Task: estimate the r²SCAN result for YZn5 in P6/mmm.
Answer: average QTAIM charge of Y 1.64 e and average QTAIM charge of Zn -0.33 e

Q: What does r2SCAN+rVV10 give for orthorhombic Rb₂AgCaCl₅ in Cmc2₁, no. 36?
A: The average QTAIM charge of Rb is 0.86 e, the average QTAIM charge of Ag is 0.55 e, the average QTAIM charge of Ca is 1.60 e and the average QTAIM charge of Cl is -0.77 e.

Q: What does r²SCAN give for orthorhombic La₂AuGa in Amm2, no. 38?
A: The average QTAIM charge of La is 1.37 e, the average QTAIM charge of Au is -1.60 e and the average QTAIM charge of Ga is -1.15 e.

Task: estimate the r²SCAN result for Cd4ZnO5 in I4.
Answer: average QTAIM charge of Cd 1.25 e, average QTAIM charge of Zn 1.31 e and average QTAIM charge of O -1.26 e

Task: estimate the r²SCAN result for monoclinic Y₃TiO₅(OH)₃ in P2₁/m, no. 11.
Answer: average QTAIM charge of Y 2.27 e, average QTAIM charge of Ti 2.25 e, average QTAIM charge of O -1.35 e and average QTAIM charge of H 0.58 e

Task: estimate the r2SCAN+rVV10 result for C16H20CuMo6N6O22 in P-1.
Answer: average QTAIM charge of Cu 1.32 e, average QTAIM charge of Mo 2.78 e, average QTAIM charge of C 0.25 e, average QTAIM charge of O -1.03 e, average QTAIM charge of N -0.97 e and average QTAIM charge of H 0.32 e

Task: estimate the r2SCAN+rVV10 result for triclinic C₁₅H₁₀BF₂NO in P1̄, no. 2.
Answer: average QTAIM charge of C 0.09 e, average QTAIM charge of H 0.08 e, average QTAIM charge of B 2.45 e, average QTAIM charge of O -1.39 e, average QTAIM charge of N -1.50 e and average QTAIM charge of F -0.86 e

Task: estimate the r²SCAN result for orthorhombic BaLaPd₁₀ in Pmmm, no. 47.
Answer: average QTAIM charge of Ba 1.31 e, average QTAIM charge of La 1.72 e and average QTAIM charge of Pd -0.30 e

Task: estimate the r2SCAN+U result for orthorhombic BaYb₂NiO₅ in Immm, no. 71.
Answer: average QTAIM charge of Ba 1.54 e, average QTAIM charge of Yb 2.10 e, average QTAIM charge of Ni 1.26 e and average QTAIM charge of O -1.40 e

Q: What does r2SCAN+U give for orthorhombic K₂AgCoF₆ in Immm, no. 71?
A: The average QTAIM charge of K is 0.91 e, the average QTAIM charge of Ag is 0.86 e, the average QTAIM charge of Co is 1.93 e and the average QTAIM charge of F is -0.77 e.

Task: estimate the r2SCAN+rVV10 result for LiTlCdBr4 in P21/m.
Answer: average QTAIM charge of Li 0.89 e, average QTAIM charge of Tl 0.73 e, average QTAIM charge of Cd 1.04 e and average QTAIM charge of Br -0.67 e

Q: What does r²SCAN give for rhombohedral ordered K₀.₈Na₀.₂F in R3̄m, no. 166?
A: The average QTAIM charge of K is 0.87 e, the average QTAIM charge of Na is 0.90 e and the average QTAIM charge of F is -0.87 e.

Task: estimate the r2SCAN+U result for trigonal Tl₃Cd₂MnF₉ in P3̄m1, no. 164.
Answer: average QTAIM charge of Tl 0.89 e, average QTAIM charge of Cd 1.49 e, average QTAIM charge of Mn 1.66 e and average QTAIM charge of F -0.81 e

Q: What does r2SCAN+U give for TlGa2NpBr6 in P21/c?
A: The average QTAIM charge of Tl is 0.72 e, the average QTAIM charge of Ga is 0.69 e, the average QTAIM charge of Np is 1.99 e and the average QTAIM charge of Br is -0.68 e.

Q: What does r2SCAN+rVV10 give for monoclinic In₂ThBr₆ in C2/c, no. 15?
A: The average QTAIM charge of In is 0.77 e, the average QTAIM charge of Th is 2.45 e and the average QTAIM charge of Br is -0.67 e.

Task: estimate the r²SCAN result for trigonal In₂TeO₆ in P321, no. 150.
Answer: average QTAIM charge of In 2.05 e, average QTAIM charge of Te 3.46 e and average QTAIM charge of O -1.26 e